Compound  Space group  System  Functional  Remark  Result
zinc iodate (Zn(IO3)2)  P21, no. 4  conduction electrons  r²SCAN+SOC  -  Seebeck coefficient at 900 K and a carrier concentration of 1e+18 cm⁻³ -763 uV/K; Seebeck coefficient at 900 K and a carrier concentration of 1e+19 cm⁻³ -565 uV/K; Seebeck coefficient at 900 K and a carrier concentration of 1e+20 cm⁻³ -366 uV/K; Seebeck coefficient at 900 K and a carrier concentration of 1e+21 cm⁻³ -168 uV/K
BaMg2Ge2  I4/mmm, no. 139  conduction electrons  r²SCAN+SOC  The undoped crystal's own electrons and holes change the coefficient by 10 μV/K or more up to 10²¹ per cm³ at 300 K, up to 10²¹ at 600 K and up to 10²¹ at 900 K, and the second set's often at heavier doping and lower temperature too. Those values hang on the overlap, and on giving electrons and holes the same relaxation time. r2SCAN can close a real gap. HSE06 gives these bands no gap  Seebeck coefficient at 900 K and a carrier concentration of 1e+18 cm⁻³ -26 uV/K; Seebeck coefficient at 900 K and a carrier concentration of 1e+19 cm⁻³ -27 uV/K; Seebeck coefficient at 900 K and a carrier concentration of 1e+20 cm⁻³ -32 uV/K; Seebeck coefficient at 900 K and a carrier concentration of 1e+21 cm⁻³ -69 uV/K
LaBN2  P-1  electrons  HSE06+SOC  -  Seebeck coefficient at 900 K and a carrier concentration of 1e+18 cm⁻³ -708 uV/K; Seebeck coefficient at 900 K and a carrier concentration of 1e+19 cm⁻³ -510 uV/K; Seebeck coefficient at 900 K and a carrier concentration of 1e+20 cm⁻³ -313 uV/K; Seebeck coefficient at 900 K and a carrier concentration of 1e+21 cm⁻³ -121 uV/K
YPt2B  P6222, no. 180  hole carriers  r²SCAN+SOC  The undoped crystal's own electrons and holes change the coefficient by 10 μV/K or more up to 10²¹ per cm³ at 300 K, up to 10²¹ at 600 K and up to 10²¹ at 900 K, and the second set's often at heavier doping and lower temperature too. Those values, of which some even have their sign reversed, hang on the overlap, and on giving electrons and holes the same relaxation time. r2SCAN can close a real gap. HSE06 gives these bands no gap  Seebeck coefficient at 900 K and a carrier concentration of 1e+18 cm⁻³ -30 uV/K; Seebeck coefficient at 900 K and a carrier concentration of 1e+19 cm⁻³ -30 uV/K; Seebeck coefficient at 900 K and a carrier concentration of 1e+20 cm⁻³ -26 uV/K; Seebeck coefficient at 900 K and a carrier concentration of 1e+21 cm⁻³ 7 uV/K
Pd3Bi2Se2  C2/m, no. 12  conduction electrons  r²SCAN+SOC  The undoped crystal's own electrons and holes change the coefficient by 10 μV/K or more up to 10²¹ per cm³ at 300 K, up to 10²¹ at 600 K and up to 10²¹ at 900 K, and the second set's often at heavier doping and lower temperature too. Those values hang on the overlap, and on giving electrons and holes the same relaxation time. r2SCAN can close a real gap. HSE06 gives these bands no gap  Seebeck coefficient at 900 K and a carrier concentration of 1e+18 cm⁻³ -13 uV/K; Seebeck coefficient at 900 K and a carrier concentration of 1e+19 cm⁻³ -13 uV/K; Seebeck coefficient at 900 K and a carrier concentration of 1e+20 cm⁻³ -13 uV/K; Seebeck coefficient at 900 K and a carrier concentration of 1e+21 cm⁻³ -6 uV/K
thallium metaperiodate (TlIO4)  I41/a, no. 88  conduction electrons  HSE06+SOC  -  Seebeck coefficient at 900 K and a carrier concentration of 1e+18 cm⁻³ -711 uV/K; Seebeck coefficient at 900 K and a carrier concentration of 1e+19 cm⁻³ -513 uV/K; Seebeck coefficient at 900 K and a carrier concentration of 1e+20 cm⁻³ -316 uV/K; Seebeck coefficient at 900 K and a carrier concentration of 1e+21 cm⁻³ -131 uV/K
PdGeS  Pca21  electrons  HSE06+SOC  -  Seebeck coefficient at 900 K and a carrier concentration of 1e+18 cm⁻³ -173 uV/K; Seebeck coefficient at 900 K and a carrier concentration of 1e+19 cm⁻³ -289 uV/K; Seebeck coefficient at 900 K and a carrier concentration of 1e+20 cm⁻³ -191 uV/K; Seebeck coefficient at 900 K and a carrier concentration of 1e+21 cm⁻³ -91 uV/K
CuSnSeF  P4/nmm, no. 129  conduction electrons  r²SCAN+SOC  The undoped crystal's own electrons and holes change the coefficient by 10 μV/K or more up to 10¹⁸ per cm³ at 600 K and up to 10¹⁹ at 900 K, and the second set's often at heavier doping and lower temperature too. Those values hang on the gap, and on giving electrons and holes the same relaxation time. r2SCAN usually makes a gap too narrow. HSE06 gives these bands a gap of 1.23 eV  Seebeck coefficient at 900 K and a carrier concentration of 1e+18 cm⁻³ -258 uV/K; Seebeck coefficient at 900 K and a carrier concentration of 1e+19 cm⁻³ -436 uV/K; Seebeck coefficient at 900 K and a carrier concentration of 1e+20 cm⁻³ -284 uV/K; Seebeck coefficient at 900 K and a carrier concentration of 1e+21 cm⁻³ -125 uV/K
monoclinic disilver carbonate  -  conduction electrons  HSE06+SOC  -  Seebeck coefficient at 900 K and a carrier concentration of 1e+18 cm⁻³ -615 uV/K; Seebeck coefficient at 900 K and a carrier concentration of 1e+19 cm⁻³ -418 uV/K; Seebeck coefficient at 900 K and a carrier concentration of 1e+20 cm⁻³ -226 uV/K; Seebeck coefficient at 900 K and a carrier concentration of 1e+21 cm⁻³ -74 uV/K
weberite-type La3TaO7  Cmcm  holes  r²SCAN+SOC  -  Seebeck coefficient at 900 K and a carrier concentration of 1e+18 cm⁻³ 768 uV/K; Seebeck coefficient at 900 K and a carrier concentration of 1e+19 cm⁻³ 570 uV/K; Seebeck coefficient at 900 K and a carrier concentration of 1e+20 cm⁻³ 372 uV/K; Seebeck coefficient at 900 K and a carrier concentration of 1e+21 cm⁻³ 181 uV/K
K2Sn(NH2)6  R-3, no. 148  hole carriers  r²SCAN+SOC  The holes are so heavy that they may hop rather than move in bands, which the calculation assumes  Seebeck coefficient at 900 K and a carrier concentration of 1e+18 cm⁻³ 838 uV/K; Seebeck coefficient at 900 K and a carrier concentration of 1e+19 cm⁻³ 640 uV/K; Seebeck coefficient at 900 K and a carrier concentration of 1e+20 cm⁻³ 441 uV/K; Seebeck coefficient at 900 K and a carrier concentration of 1e+21 cm⁻³ 241 uV/K
Li5NbO5  C2/c, no. 15  conduction electrons  HSE06+SOC  -  Seebeck coefficient at 900 K and a carrier concentration of 1e+18 cm⁻³ -670 uV/K; Seebeck coefficient at 900 K and a carrier concentration of 1e+19 cm⁻³ -473 uV/K; Seebeck coefficient at 900 K and a carrier concentration of 1e+20 cm⁻³ -282 uV/K; Seebeck coefficient at 900 K and a carrier concentration of 1e+21 cm⁻³ -134 uV/K
BaPtO2  Cmcm, no. 63  conduction electrons  r²SCAN+SOC  The undoped crystal's own electrons and holes change the coefficient by 10 μV/K or more up to 10¹⁸ per cm³ at 900 K, and the second set's often at heavier doping and lower temperature too. Those values hang on the gap, and on giving electrons and holes the same relaxation time. r2SCAN usually makes a gap too narrow. HSE06 gives these bands a gap of 1.85 eV  Seebeck coefficient at 900 K and a carrier concentration of 1e+18 cm⁻³ -494 uV/K; Seebeck coefficient at 900 K and a carrier concentration of 1e+19 cm⁻³ -402 uV/K; Seebeck coefficient at 900 K and a carrier concentration of 1e+20 cm⁻³ -219 uV/K; Seebeck coefficient at 900 K and a carrier concentration of 1e+21 cm⁻³ -115 uV/K
barium divanadate (Ba2V2O7)  P-1, no. 2  conduction electrons  HSE06+SOC  The electrons are so heavy that they may hop rather than move in bands, which the calculation assumes  Seebeck coefficient at 900 K and a carrier concentration of 1e+18 cm⁻³ -851 uV/K; Seebeck coefficient at 900 K and a carrier concentration of 1e+19 cm⁻³ -652 uV/K; Seebeck coefficient at 900 K and a carrier concentration of 1e+20 cm⁻³ -454 uV/K; Seebeck coefficient at 900 K and a carrier concentration of 1e+21 cm⁻³ -258 uV/K
CuMg14AlO16  P4/mmm, no. 123  hole carriers  r²SCAN+SOC  The undoped crystal's own electrons and holes change the coefficient by 10 μV/K or more up to 10¹⁹ per cm³ at 900 K, and the second set's often at heavier doping and lower temperature too. Those values, of which some even have their sign reversed, hang on the gap, and on giving electrons and holes the same relaxation time. r2SCAN usually makes a gap too narrow. HSE06 gives these bands a gap of 2.36 eV  Seebeck coefficient at 900 K and a carrier concentration of 1e+18 cm⁻³ -5 uV/K; Seebeck coefficient at 900 K and a carrier concentration of 1e+19 cm⁻³ 528 uV/K; Seebeck coefficient at 900 K and a carrier concentration of 1e+20 cm⁻³ 347 uV/K; Seebeck coefficient at 900 K and a carrier concentration of 1e+21 cm⁻³ 138 uV/K
AgCuHgGeSe4  I-4, no. 82  conduction electrons  r²SCAN+SOC  The undoped crystal's own electrons and holes change the coefficient by 10 μV/K or more up to 10¹⁸ per cm³ at 300 K, up to 10¹⁹ at 600 K and up to 10¹⁹ at 900 K, and the second set's often at heavier doping and lower temperature too. Those values hang on the gap, and on giving electrons and holes the same relaxation time. r2SCAN can close a real gap  Seebeck coefficient at 900 K and a carrier concentration of 1e+18 cm⁻³ -74 uV/K; Seebeck coefficient at 900 K and a carrier concentration of 1e+19 cm⁻³ -95 uV/K; Seebeck coefficient at 900 K and a carrier concentration of 1e+20 cm⁻³ -129 uV/K
lithium metatantalate (LiTaO3)  P-1, no. 2  conduction electrons  HSE06+SOC  -  Seebeck coefficient at 900 K and a carrier concentration of 1e+18 cm⁻³ -847 uV/K; Seebeck coefficient at 900 K and a carrier concentration of 1e+19 cm⁻³ -649 uV/K; Seebeck coefficient at 900 K and a carrier concentration of 1e+20 cm⁻³ -450 uV/K; Seebeck coefficient at 900 K and a carrier concentration of 1e+21 cm⁻³ -250 uV/K
zinc tantalate (ZnTa2O6)  C2/m, no. 12  hole carriers  HSE06+SOC  -  Seebeck coefficient at 900 K and a carrier concentration of 1e+18 cm⁻³ 802 uV/K; Seebeck coefficient at 900 K and a carrier concentration of 1e+19 cm⁻³ 604 uV/K; Seebeck coefficient at 900 K and a carrier concentration of 1e+20 cm⁻³ 406 uV/K; Seebeck coefficient at 900 K and a carrier concentration of 1e+21 cm⁻³ 209 uV/K
γ-selenious anhydride  Pmc21, no. 26  hole carriers  r²SCAN+SOC  -  Seebeck coefficient at 900 K and a carrier concentration of 1e+18 cm⁻³ 846 uV/K; Seebeck coefficient at 900 K and a carrier concentration of 1e+19 cm⁻³ 648 uV/K; Seebeck coefficient at 900 K and a carrier concentration of 1e+20 cm⁻³ 450 uV/K; Seebeck coefficient at 900 K and a carrier concentration of 1e+21 cm⁻³ 257 uV/K
CaZn(AsO4)(OH)  P212121  electrons  r²SCAN+SOC  -  Seebeck coefficient at 900 K and a carrier concentration of 1e+18 cm⁻³ -528 uV/K; Seebeck coefficient at 900 K and a carrier concentration of 1e+19 cm⁻³ -331 uV/K; Seebeck coefficient at 900 K and a carrier concentration of 1e+20 cm⁻³ -151 uV/K
MgZrN2  Pnma  electrons  HSE06+SOC  -  Seebeck coefficient at 900 K and a carrier concentration of 1e+18 cm⁻³ -630 uV/K; Seebeck coefficient at 900 K and a carrier concentration of 1e+19 cm⁻³ -432 uV/K; Seebeck coefficient at 900 K and a carrier concentration of 1e+20 cm⁻³ -238 uV/K; Seebeck coefficient at 900 K and a carrier concentration of 1e+21 cm⁻³ -87 uV/K
Ag2MgSnTe4  I-4, no. 82  conduction electrons  r²SCAN+SOC  The undoped crystal's own electrons and holes change the coefficient by 10 μV/K or more up to 10¹⁸ per cm³ at 600 K and up to 10¹⁹ at 900 K, and the second set's often at heavier doping and lower temperature too. Those values hang on the gap, and on giving electrons and holes the same relaxation time. r2SCAN usually makes a gap too narrow. HSE06 gives these bands a gap of 0.89 eV  Seebeck coefficient at 900 K and a carrier concentration of 1e+18 cm⁻³ -188 uV/K; Seebeck coefficient at 900 K and a carrier concentration of 1e+19 cm⁻³ -335 uV/K; Seebeck coefficient at 900 K and a carrier concentration of 1e+20 cm⁻³ -194 uV/K; Seebeck coefficient at 900 K and a carrier concentration of 1e+21 cm⁻³ -73 uV/K
calcium monouranate (CaUO4)  R-3m, no. 166  conduction electrons  HSE06+SOC  The electrons are so heavy that they may hop rather than move in bands, which the calculation assumes  Seebeck coefficient at 900 K and a carrier concentration of 1e+18 cm⁻³ -876 uV/K; Seebeck coefficient at 900 K and a carrier concentration of 1e+19 cm⁻³ -678 uV/K; Seebeck coefficient at 900 K and a carrier concentration of 1e+20 cm⁻³ -479 uV/K; Seebeck coefficient at 900 K and a carrier concentration of 1e+21 cm⁻³ -280 uV/K
CdZnSe2  P-4m2  holes  r²SCAN+SOC  -  Seebeck coefficient at 900 K and a carrier concentration of 1e+18 cm⁻³ 674 uV/K; Seebeck coefficient at 900 K and a carrier concentration of 1e+19 cm⁻³ 477 uV/K; Seebeck coefficient at 900 K and a carrier concentration of 1e+20 cm⁻³ 288 uV/K; Seebeck coefficient at 900 K and a carrier concentration of 1e+21 cm⁻³ 136 uV/K